DFT results

compound, symmetry, method, E(VB) − E(VB−1) [eV]
O12Sc2W3, P2/c, r2SCAN, 0.00
BaBe2SnCl8, R-3, r2SCAN+rVV10, 0.83
H4SeTm2, R-3m, r2SCAN, 1.69
B2Ca2GeO7, P-421m, r2SCAN, 0.00
Br4ClInK4, I4/m, r2SCAN+rVV10, 1.78
CrH12N4O4Pd, I41/amd, r2SCAN+rVV10, 0.00
C6H5NO5S, P-1, r2SCAN+rVV10, 0.00
CaCs2F6Sr, P4/mmm, r2SCAN, 0.00
O6SnTeZn, P321, r2SCAN, 0.00
Os2Si3, Pbcn, r2SCAN, 0.05
LiAlSi, F-43m, r2SCAN, 0.00
In2SiTe6, C2/c, r2SCAN+rVV10, 0.11
C4H4N2, Pna21, r2SCAN+rVV10, 0.00
NaPaTiO5, C2/c, r2SCAN, 0.19
C11H13N5O4, P21, r2SCAN+rVV10, 0.00
RbAu2SbSe4, I222, r2SCAN+rVV10, 0.56